Task: estimate the SevenNet-l3i5+D3(BJ) (machine-learned potential) result for C₁₈Br₆ (Fdd2, no. 43).
Answer: unit cell volume (Z = 8) 3881 Å³

Q: What does r2SCAN+D3(BJ) give for CuBiSeCl2 (Cmcm)?
A: The unit cell volume (Z = 4) is 452.5 Å³.

Q: What does GGA-PBEsol give for Pb₂SbBr (P3m1, no. 156)?
A: The unit cell volume (Z = 1) is 155.1 Å³ and the volume per atom is 38.77 Å³.

Task: estimate the rVV10 result for FeNi₂Ga (P4/mmm, no. 123).
Answer: unit cell volume 47.97 Å³ and number of atoms in the cell 4

Task: estimate the PET-OMat-S (machine-learned potential) result for Ta2AgAl (Pmmm).
Answer: unit cell volume 69.05 Å³ and number of formula units Z 1

Q: What does r2SCAN0 give for Sr₂₄Hf₅ZrO₃₆ (P3̄, no. 147)?
A: The unit cell volume is 1022 Å³, the number of formula units Z is 1 and the volume per atom is 15.49 Å³.

Task: estimate the AM05 result for SrPtZn (P63/mmc).
Answer: unit cell volume (6 atoms) 137.5 Å³ and volume per atom 22.92 Å³

Task: estimate the r2SCAN+U+rVV10 result for NbMoCl₆ (P1, no. 1).
Answer: unit cell volume 188.1 Å³, number of atoms in the cell 8 and volume per atom 23.51 Å³

Q: What does PET-OMAD-S (machine-learned potential) give for LaV₂Si₂C (P4/mmm, no. 123)?
A: The unit cell volume (6 atoms) is 89.85 Å³.

Task: estimate the MACE-MPA-0 (machine-learned potential) result for MoWSi₃C₅ (Cm, no. 8).
Answer: unit cell volume (20 atoms) 230.9 Å³ and volume per atom 11.55 Å³

Q: What does DFT-LDA give for Y₂O₃ (yttrium sesquioxide) (P6₃/mmc, no. 194)?
A: The unit cell volume is 145.5 Å³ and the number of atoms in the cell is 10.

Task: estimate the GGA-PBE result for IrNiSi (F-43m).
Answer: unit cell volume (Z = 4) 171.0 Å³

Q: What does r²SCAN give for KZn(SO₄)F (P4/n, no. 85)?
A: The unit cell volume is 251.2 Å³ and the number of formula units Z is 2.

Q: What does GGA-PBEsol give for TaSbO5 (Pm)?
A: The unit cell volume (Z = 1) is 96.49 Å³.

Task: estimate the r²SCAN result for NaLi3Hg2O4 (C222).
Answer: unit cell volume 314.6 Å³ and number of formula units Z 2

Task: estimate the r²SCAN result for HfZr2N4 (Cm).
Answer: unit cell volume 188.3 Å³ and number of formula units Z 2

Task: estimate the r2SCAN+U+rVV10 result for RbNiInCl₆ (P312, no. 149).
Answer: unit cell volume 256.4 Å³ and number of atoms in the cell 9

Task: estimate the DFT-LDA result for RuIr3 (Pmmm).
Answer: unit cell volume 54.60 Å³ and number of formula units Z 1

Q: What does r2SCAN+rVV10 give for K₃OBr (Pm3̄m, no. 221)?
A: The unit cell volume is 136.5 Å³ and the number of atoms in the cell is 5.

Q: What does r2SCAN+rVV10 give for K₂HgZn₂SnTe₆ (C2/c, no. 15)?
A: The unit cell volume (96 atoms) is 3335 Å³.

Q: What does GGA-PBEsol give for ZrRuAuZn (I-4m2)?
A: The unit cell volume (Z = 2) is 127.6 Å³.

Task: estimate the r²SCAN result for YZrAu4 (P4/mmm).
Answer: unit cell volume 118.3 Å³, number of formula units Z 1 and volume per atom 19.72 Å³

Q: What does r²SCAN give for MgMoRh2 (P4/mmm)?
A: The unit cell volume is 58.72 Å³ and the number of atoms in the cell is 4.

Task: estimate the PET-OMAD-S (machine-learned potential) result for YScInN₃ (Imm2, no. 44).
Answer: unit cell volume 152.3 Å³ and number of atoms in the cell 12